Simulation summary

AgBSe2 (#122) by OFR2 → conventional cell volume (Z = 4) 301.7 Å³, volume per atom 18.85 Å³
Sn2MgO3 (P21/m) by rev-vdW-DF2 → unit cell volume (12 atoms) 217.3 Å³
ZnSnSb2 (I-42d) by BLYP+D3 → volume of the unit cell (16 atoms) 529.2 Å³
Pb4SSe2Te (P4/mmm) by PBEsol → unit-cell volume (8 atoms) 232.4 Å³
BiCuOSe (#129) by optB88-vdW → volume of the unit cell (Z = 2) 142.0 Å³
SbTe (#225) by AM05 → volume of the conventional unit cell (8 atoms) 247.2 Å³
K3Na3Sb2O8 (#3) by PBEsol → volume of the unit cell (16 atoms) 226.6 Å³, volume per atom 14.16 Å³
CsIrS2 (#164) by PBE → volume of the unit cell 92.52 Å³, number of atoms in the cell 4
InSn (#11) by PET-OMat-S (machine-learned potential) (remark: doubtful: it relaxed to a cell whose proportions differ from the given one's by over 8%) → unit cell volume 111.9 Å³, number of atoms in the cell 4
NbMoCu2Al4 (#115) by MACE-MPA-0 (machine-learned potential) → unit-cell volume 118.6 Å³, number of formula units Z 1
SrSnO2S (#123) by SevenNet-0 (machine-learned potential) → volume of the conventional unit cell (5 atoms) 86.76 Å³, volume per atom 17.35 Å³
Rh6Al2B (#225) by r²SCAN → volume of the conventional unit cell 475.4 Å³, number of formula units Z 4, volume per atom 13.21 Å³
Sc2CoAl8 (#123) by r²SCAN → cell volume (Z = 1) 180.0 Å³
MoRh6Si (#123) by r²SCAN → unit cell volume 109.3 Å³, number of formula units Z 1
ZrAg2In4 (#123) by r²SCAN → cell volume 154.1 Å³, number of formula units Z 1
TiMo (#221) by PBE → volume of the conventional unit cell (2 atoms) 31.74 Å³, volume per atom 15.87 Å³
Hf2CuCd (#99) by r²SCAN → cell volume V (4 atoms) 75.84 Å³
Sr2CuGe (#160) by PBEsol → conventional cell volume (hexagonal axes, Z = 3) 380.6 Å³
Cd (R-3m) by PBEsol+D3(BJ) → conventional cell volume (hexagonal axes) 59.02 Å³, number of atoms in the cell 3
K2Pt3Se4 (#69) by SevenNet-l3i5 (machine-learned potential) → volume of the unit cell 1018 Å³, number of formula units Z 4
Gd3MnAlS7 (#173) by PBE+U → unit cell volume (Z = 2) 511.7 Å³
Zn3RhGa2 (Immm) by r2SCAN+rVV10 → unit-cell volume 188.1 Å³, number of atoms in the cell 12
SrCrF4 (#140) by r2SCAN+U → volume of the conventional unit cell (Z = 4) 351.8 Å³, volume per atom 14.66 Å³
LaCo2B2 (#139) by PBEsol → unit cell volume (10 atoms) 128.0 Å³, volume per atom 12.80 Å³